Calculated properties

- ordered CdTe0.5Se0.5 (P-4m2, no. 115): r2SCAN and r2SCAN+rVV10 (remark: signs depend on the cell's orientation) purely electronic Pockels coefficient r51 -3.96 pm/V, purely electronic Pockels coefficient r13 -3.95 pm/V
- AgScCr2O8 (I-4m2, no. 119): DFT-r2SCAN (remark: signs depend on the cell's orientation) purely electronic Pockels coefficient r13 8.38 pm/V, purely electronic Pockels coefficient r51 7.71 pm/V
- Zr3O3N2 (Cmc21, no. 36): DFT-r2SCAN (remark: signs depend on the cell's orientation) purely electronic Pockels coefficient r13 0.97 pm/V, purely electronic Pockels coefficient r51 0.91 pm/V, purely electronic Pockels coefficient r33 -0.77 pm/V, purely electronic Pockels coefficient r42 -0.20 pm/V, purely electronic Pockels coefficient r23 -0.19 pm/V
- La2MgO2Se2 (P-4m2): DFT-r2SCAN (remark: signs depend on the cell's orientation) purely electronic Pockels coefficient r51 -0.24 pm/V, purely electronic Pockels coefficient r13 -0.23 pm/V
- BaGa2SiS6 (P1, no. 1): DFT-r2SCAN (remark: signs depend on the cell's orientation) purely electronic Pockels coefficient r33 -1.28 pm/V, purely electronic Pockels coefficient r11 -1.88 pm/V, purely electronic Pockels coefficient r43 1.46 pm/V, purely electronic Pockels coefficient r21 1.09 pm/V, purely electronic Pockels coefficient r32 1.45 pm/V, purely electronic Pockels coefficient r62 1.12 pm/V
- ZrCoBi (F-43m): DFT-r2SCAN (remark: signs depend on the cell's orientation) purely electronic Pockels coefficient r41 0.57 pm/V
- platinum disulfide (PtS2) (P63mc, no. 186): r2SCAN and r2SCAN+rVV10 (remark: signs depend on the cell's orientation) purely electronic Pockels coefficient r33 4.89 pm/V, purely electronic Pockels coefficient r51 1.55 pm/V, purely electronic Pockels coefficient r13 0.78 pm/V
- Sr6Bi2O11 (P1, no. 1): DFT-r2SCAN (remark: signs depend on the cell's orientation) purely electronic Pockels coefficient r31 0.46 pm/V, purely electronic Pockels coefficient r43 0.61 pm/V, purely electronic Pockels coefficient r32 0.60 pm/V, purely electronic Pockels coefficient r41 -0.39 pm/V, purely electronic Pockels coefficient r63 -0.40 pm/V, purely electronic Pockels coefficient r22 -0.15 pm/V